AM05 run on V3Nb5 (space group P4/mmm) finished: density of states within about 0.2 eV of the Fermi level = 1.659 states/eV per atom
BEEF-vdW run on V3Cr5 (space group P4/mmm) finished: density of states within about 0.2 eV of the Fermi level = 0.652 states/eV per atom
r²SCAN run on Mo2TaVC4 (space group R-3m) finished: density of states within about 0.2 eV of the Fermi level = 0.528 states/eV per atom
HSE06 run on ZnInF6 (space group R-3), (11-20) surface, 7.9 Å film finished: density of states within about 0.2 eV of the Fermi level = 0.472 states/eV per atom
vdW-DF-cx run on (110)-oriented CrIr2Zn surface (space group P4/mmm), 7.7 Å film finished: density of states within about 0.2 eV of the Fermi level = 0.745 states/eV per atom
r²SCAN run on (10-10)-oriented Zr2AgZn6 surface (space group P6/mmm), 13.1 Å film finished: density of states within about 0.2 eV of the Fermi level = 0.697 states/eV per atom
N12 run on Sc4Ir2Zn (space group R-3m) finished: density of states within about 0.2 eV of the Fermi level = 0.750 states/eV per atom
HISS+SOC run on (101)-oriented Zr4NiCu surface (space group P4/mcc), 8.0 Å film finished: density of states within about 0.2 eV of the Fermi level = 0.883 states/eV per atom
TPSS run on Mo, -2.25% biaxial strain in the (111) plane, other dimensions held finished: density of states within about 0.2 eV of the Fermi level = 0.591 states/eV per atom, mean Fermi velocity = 8.312 10⁵ m/s
r2SCAN-L run on ScPtAg2 (space group P4/mmm) finished: density of states within about 0.2 eV of the Fermi level = 0.668 states/eV per atom, mean Fermi velocity = 4.424 10⁵ m/s
AM05 run on Fe3GaAl2 (space group P4/mmm), -3.6% biaxial strain in the (001) plane, other dimensions held finished: density of states within about 0.2 eV of the Fermi level = 1.039 states/eV per atom, spin polarisation near the Fermi level = -65.66 %, largest spin moment on one atom = 0.721 μB, energy relative to the unstrained cell = 38.58 meV/atom, mean in-plane stress, positive in tension = -18.69 GPa
HSE12s run on AuIn4Sb (space group R-3m), (11-20) surface, 4.6 Å film (remark: doubtful) finished: density of states within about 0.2 eV of the Fermi level = 0.366 states/eV per atom